Computed values

bcc sulfur hexafluoride [Im-3m, no. 229] | HSE06+D3 | lowest q = 0 optical phonon frequency ν_opt (minus sign if imaginary) -37.29 cm^-1
Bi2OS2 [P4/nmm, no. 129] | HSE06+D3 | lowest q = 0 optical phonon frequency ν_opt (minus sign if imaginary) 15.58 cm^-1